Calculated properties

| Crystal | Space group | Functional | Result |
|---|---|---|---|
| tetragonal Hf₃Cu₂Au | P4mm, No. 99 | r2SCAN | plasma frequency 3.12 eV; rms Fermi velocity 3.15 ×10⁵ m/s; resistivity times mean free path 17.8 ×10⁻¹⁶ Ω m²; lowest plasma frequency 2.45 eV; highest plasma frequency 3.41 eV; resistivity times mean free path along best axis 15.7 ×10⁻¹⁶ Ω m² |
| orthorhombic HfMnAl₂ | Cmcm, No. 63 | r2SCAN | plasma frequency 3.21 eV; rms Fermi velocity 5.09 ×10⁵ m/s; resistivity times mean free path 26.2 ×10⁻¹⁶ Ω m²; lowest plasma frequency 2.74 eV; highest plasma frequency 3.62 eV; resistivity times mean free path along best axis 21.4 ×10⁻¹⁶ Ω m² |
| cubic SrIn₇ | Fm-3m, No. 225 | r2SCAN | plasma frequency 6.93 eV; rms Fermi velocity 10.4 ×10⁵ m/s; resistivity times mean free path 11.4 ×10⁻¹⁶ Ω m² |
| rhombohedral Y₈Ge₃PSe₄ | R-3m, No. 166 | r2SCAN | plasma frequency 2.83 eV; rms Fermi velocity 6.95 ×10⁵ m/s; resistivity times mean free path 42.8 ×10⁻¹⁶ Ω m²; lowest plasma frequency 2.74 eV; highest plasma frequency 2.88 eV; resistivity times mean free path along best axis 41.6 ×10⁻¹⁶ Ω m² |
| MgRuB | Cmcm | r2SCAN | plasma frequency 4.78 eV; rms Fermi velocity 6.02 ×10⁵ m/s; resistivity times mean free path 13.5 ×10⁻¹⁶ Ω m²; lowest plasma frequency 4.46 eV; highest plasma frequency 5.19 eV; resistivity times mean free path along best axis 11.6 ×10⁻¹⁶ Ω m² |
| MgRh5Ga4 | P4/mmm | r2SCAN | plasma frequency 4.40 eV; rms Fermi velocity 7.41 ×10⁵ m/s; resistivity times mean free path 22.6 ×10⁻¹⁶ Ω m²; lowest plasma frequency 3.63 eV; highest plasma frequency 4.74 eV; resistivity times mean free path along best axis 19.9 ×10⁻¹⁶ Ω m² |
| orthorhombic Hf₂RhIr | Cmcm, No. 63 | r2SCAN | plasma frequency 3.61 eV; rms Fermi velocity 5.34 ×10⁵ m/s; resistivity times mean free path 21.2 ×10⁻¹⁶ Ω m²; lowest plasma frequency 1.81 eV; highest plasma frequency 5.13 eV; resistivity times mean free path along best axis 11.1 ×10⁻¹⁶ Ω m² |
| monoclinic Ni₃Rh₂Pt₄ | C2/m, No. 12 | r2SCAN | plasma frequency 4.37 eV; rms Fermi velocity 3.17 ×10⁵ m/s; resistivity times mean free path 9.51 ×10⁻¹⁶ Ω m²; lowest plasma frequency 3.86 eV; highest plasma frequency 4.78 eV; resistivity times mean free path along best axis 8.04 ×10⁻¹⁶ Ω m² |
| orthorhombic Sr₃MgZn₃ | Cmcm, No. 63 | r2SCAN | plasma frequency 3.22 eV; rms Fermi velocity 4.10 ×10⁵ m/s; resistivity times mean free path 22.0 ×10⁻¹⁶ Ω m²; lowest plasma frequency 2.08 eV; highest plasma frequency 3.84 eV; resistivity times mean free path along best axis 16.6 ×10⁻¹⁶ Ω m² |
| monoclinic Eu₂YbCoC₄ | C2/m, No. 12 | r2SCAN | plasma frequency 1.57 eV; rms Fermi velocity 1.70 ×10⁵ m/s; resistivity times mean free path 39.4 ×10⁻¹⁶ Ω m²; lowest plasma frequency 1.07 eV; highest plasma frequency 1.91 eV; resistivity times mean free path along best axis 26.2 ×10⁻¹⁶ Ω m² |
| rhombohedral Ba₃Y₃MgSe₈ | R-3m, No. 166 | r2SCAN+rVV10 | plasma frequency 2.23 eV; rms Fermi velocity 5.07 ×10⁵ m/s; resistivity times mean free path 50.0 ×10⁻¹⁶ Ω m²; lowest plasma frequency 2.21 eV; highest plasma frequency 2.24 eV; resistivity times mean free path along best axis 49.9 ×10⁻¹⁶ Ω m² |
| trigonal CaLaPd₂Zn₂ | P-3m1, No. 164 | r2SCAN | plasma frequency 4.31 eV; rms Fermi velocity 4.46 ×10⁵ m/s; resistivity times mean free path 13.7 ×10⁻¹⁶ Ω m²; lowest plasma frequency 3.19 eV; highest plasma frequency 4.77 eV; resistivity times mean free path along best axis 11.6 ×10⁻¹⁶ Ω m² |